{"compound": "Na3SbO3", "space_group": "I-43m", "method": "r2SCAN meta-GGA", "largest longitudinal e [C/m²]": 0.05, "largest longitudinal d [pC/N]": 0.7, "largest shear d [pC/N]": 1.2, "size of hydrostatic d [pC/N]": 0.0, "largest longitudinal g [mV m/N]": 12.3, "largest thickness coupling k2 [%]": 0.0}
{"compound": "Hf3Co2Cu", "space_group": "Cmmm", "method": "r2SCAN meta-GGA", "mean Bader basin volume (Hf) [Å³]": 14.5, "mean Bader basin volume (Co) [Å³]": 18.1, "mean Bader basin volume (Cu) [Å³]": 17.4}
{"compound": "In2GaTe2Se", "space_group": "P-3m1", "system": "+3% biaxial strain in the (11-20) plane, other dimensions held", "method": "SevenNet-0 (machine-learned potential)", "energy relative to the unstrained cell [meV/atom]": 5.548, "mean in-plane stress, positive in tension [GPa]": 1.001}
{"compound": "TiSi(110) [Pnma]/BaSnO3(110) [Pm-3m] interface", "method": "r2SCAN+rVV10", "shortest distance across [Å]": 1.75, "interface dipole [eV]": -0.21}
{"compound": "RbKP2F8", "space_group": "C2", "method": "r2SCAN+D3(BJ)", "mean electron mass [electron masses]": 1.61}
{"compound": "orthorhombic perovskite YGaO3", "method": "r2SCAN meta-GGA", "density [g/cm³]": 6.25, "energy above competing phases [meV/atom]": 31, "cohesive energy [eV/atom]": 6.10}
{"compound": "RbCu2SnF8", "space_group": "P-1", "method": "r2SCAN+U", "calculated whole band gap of the insulating spin [eV]": 3.14}
{"compound": "CaIrZnGe2", "space_group": "I-4m2", "method": "r2SCAN meta-GGA", "states at the Fermi level [per eV per atom]": 0.49}
{"compound": "L12 Ni3Co", "system": "+0.8% biaxial strain parallel to (001)", "method": "r2SCAN+rVV10", "remark": "doubtful: the cells may be in different spin or electronic states, so their differences needn't come from the stated change", "density of states within about 0.2 eV of the Fermi level [states/eV per atom]": 1.133, "mean Fermi velocity [10⁵ m/s]": 2.726, "spin polarisation near the Fermi level [%]": -77.28, "largest spin moment on one atom [μB]": 2.030, "energy relative to the unstrained cell [meV/atom]": 0.985, "mean in-plane stress, positive in tension [GPa]": -1.173, "experiment": "unstrained Ni3Co (Fm-3m): ordered moment 1.9 μB (for Co, neutron diffraction)"}
{"compound": "Cu2ZrTe2Se", "space_group": "C2/m", "method": "r2SCAN meta-GGA", "mean Bader charge (Cu) [e]": 0.17, "mean Bader charge (Zr) [e]": 1.81, "mean Bader charge (Te) [e]": -0.61, "mean Bader charge (Se) [e]": -0.92}
{"compound": "a-As0.43Te0.3Ge0.27", "method": "r2SCAN+rVV10", "remark": "a learned potential made the glass; this method failed its lab check; its conductivities tend to be low", "Allen-Feldman thermal conductivity (100 K) [W/(m K)]": 0.143, "Allen-Feldman thermal conductivity (150 K) [W/(m K)]": 0.151, "Allen-Feldman thermal conductivity (200 K) [W/(m K)]": 0.154, "Allen-Feldman thermal conductivity (250 K) [W/(m K)]": 0.156, "Allen-Feldman thermal conductivity (400 K) [W/(m K)]": 0.158, "Allen-Feldman thermal conductivity (500 K) [W/(m K)]": 0.158}
{"compound": "SrTiV3O10", "space_group": "P-1", "method": "r2SCAN+U", "volume [Å³ per atom]": 13}
{"compound": "La2Pd6Zn", "space_group": "P-3m1", "method": "r2SCAN meta-GGA", "states at the Fermi level per eV per atom of its element (La 5d)": 0.34, "states at the Fermi level per eV per atom of its element (La 4f)": 0.036, "states at the Fermi level per eV per atom of its element (Pd 4d)": 0.085, "states at the Fermi level per eV per atom of its element (Zn 3d)": 0.008}
{"compound": "BGO", "space_group": "I-43d", "system": "n-type carriers", "method": "HSE06+SOC", "Seebeck coefficient at 900 K (doping 1e+18 per cm³) [μV/K]": -759, "Seebeck coefficient at 900 K (doping 1e+19 per cm³) [μV/K]": -561, "Seebeck coefficient at 900 K (doping 1e+20 per cm³) [μV/K]": -362, "Seebeck coefficient at 900 K (doping 1e+21 per cm³) [μV/K]": -164}
{"compound": "Fr2AuCl5", "space_group": "I4mm", "method": "r2SCAN+rVV10", "electron mass (in the ab plane) [m_e]": 2.0}
{"compound": "Hg3S2", "space_group": "Fdd2", "method": "r2SCAN+rVV10 shifted to the HSE06 gap", "refractive index at 589 nm (along a)": 3.45, "refractive index at 589 nm (along b)": 3.28, "refractive index at 589 nm (along c)": 3.04}